DFT (r2SCAN) predicts that orthorhombic HfSr2O4 in Pbam has a lowest zone-center optical phonon frequency (negative if imaginary) of 59.57 cm⁻¹, an average lattice thermal conductivity at 300 K of 7.094 W m-1 K-1 and an isotopically pure lattice thermal conductivity κ_pure at 300 K, averaged over x, y and z of 7.114 W m-1 K-1.
r2SCAN+rVV10 gives monoclinic CrBaRbS4 in P21/m an E_f of -1.38 eV per atom.
DFT (r2SCAN) gives monoclinic AuSc4AsTe2 in P2/m a 400–700 nm absorption cross section per volume of a sphere in water in the small-particle limit of 13 μm²/μm³ and a 700–1350 nm absorption cross section per volume of a sphere in water in the small-particle limit of 11 μm²/μm³.
DFT (r2SCAN) gives orthorhombic ZnCaO2 in Pna21 a calculated E_g of the non-polar reference phase of 2.44 eV.
r2SCAN+rVV10 predicts that triclinic C20H34N4O18U2 in P-1 has a principal EFG component V_zz at the U site of 107 ×10²¹ V/m² and an EFG asymmetry (U) of 0.16.
DFT (r2SCAN) gives tetragonal Sc4Si2N in I4/mmm (remark: metallic, and in good metals electrons carry most of the heat) a Pugh's ratio B/G of 1.69, a speed of longitudinal sound waves of 7.66 km s⁻¹, a transverse elastic wave velocity v_t of 4.41 km s⁻¹, an average sound speed v_avg of 4.90 km s⁻¹, a Θ_D of 556 K and a lower limit of lattice thermal conductivity of 1.3 W m-1 K-1.
r2SCAN+rVV10 predicts that monoclinic Ir2ZrSSe5 in Cm (under an applied pressure of 3 GPa) (remark: without LO-TO splitting) has a highest optical phonon frequency at Γ of 347 cm⁻¹.
DFT (r2SCAN) predicts that tetragonal Al2Ir2Co2MnZr in P-4m2 has an Ir 5d orbital occupancy per atom of 8.1, a DOS-weighted average of E − E_F over occupied Ir 5d states of -3.31 eV, an Al 3p orbital occupancy per atom of 2.4 and a DOS-weighted average of E − E_F over occupied Al 3p states of -3.72 eV.